{"formula": "Zr₂CN", "sg": "R-3m", "xc": "r²SCAN", "volumetric mass density [g/cm3]": 6.88, "E_coh [eV per atom]": 7.47, "density of states at the Fermi level [per eV per atom]": 0.25}
{"formula": "InBi (indium bismuthide)", "sg": "P4/nmm", "xc": "r²SCAN", "volumetric mass density [g/cm3]": 8.50, "E_coh [eV per atom]": 2.37, "density of states at the Fermi level [per eV per atom]": 0.253}
{"formula": "K2WCl6", "sg": "Fm-3m", "xc": "PBE", "volumetric mass density [g/cm3]": 3.10, "energy above the convex hull of competing phases [meV/atom]": -10, "E_coh [eV per atom]": 3.48, "density of states at the Fermi level [per eV per atom]": 0.75}
{"formula": "BaPd3Pb2", "sg": "Pmmn", "xc": "r²SCAN", "volumetric mass density [g/cm3]": 10.03, "energy above the convex hull of competing phases [meV/atom]": 23, "E_coh [eV per atom]": 3.81, "density of states at the Fermi level [per eV per atom]": 0.35}
{"formula": "B₂O₃ (boron trioxide)", "sg": "C2", "case": "without spin polarization", "xc": "PBE", "volumetric mass density [g/cm3]": 0.81, "E_coh [eV per atom]": 6.75, "expt.": "B2O3 (amorphous): density = 1.844 g/cm³ (291 to 298 K); B2O3 (hexagonal, P3121): cohesive energy = 6.4718 eV per atom (0 K)"}
{"formula": "Cm₂Mn₂Ga", "sg": "Immm", "xc": "r²SCAN", "volumetric mass density [g/cm3]": 10.21, "energy above the convex hull of competing phases [meV/atom]": 73, "E_coh [eV per atom]": 3.57, "density of states at the Fermi level [per eV per atom]": 0.79}
{"formula": "N₂H₈NaAlF₆", "sg": "Fm-3m", "xc": "r²SCAN", "volumetric mass density [g/cm3]": 2.27, "energy above the convex hull of competing phases [meV/atom]": -4, "E_coh [eV per atom]": 3.97}
{"formula": "Bi₃CuSm₅", "sg": "P6₃/mcm", "xc": "PBEsol", "volumetric mass density [g/cm3]": 9.85, "density of states at the Fermi level [per eV per atom]": 1.00}
{"formula": "SnTaSc", "sg": "I4/mmm", "xc": "r²SCAN", "volumetric mass density [g/cm3]": 8.88, "energy above the convex hull of competing phases [meV/atom]": 73, "E_coh [eV per atom]": 5.49, "density of states at the Fermi level [per eV per atom]": 0.92}
{"formula": "Nb₄Ta₃B₅C₃", "sg": "Imm2", "xc": "PBE", "volumetric mass density [g/cm3]": 10.06, "energy above the convex hull of competing phases [meV/atom]": 11, "E_coh [eV per atom]": 7.85, "density of states at the Fermi level [per eV per atom]": 0.22}
{"formula": "BaMg2S3", "sg": "Cmc21", "xc": "r²SCAN", "volumetric mass density [g/cm3]": 2.85, "E_coh [eV per atom]": 4.24}
{"formula": "CsCu4Se3", "sg": "P4/mmm", "xc": "r²SCAN", "volumetric mass density [g/cm3]": 6.14, "energy above the convex hull of competing phases [meV/atom]": 20, "E_coh [eV per atom]": 3.44, "density of states at the Fermi level [per eV per atom]": 0.45}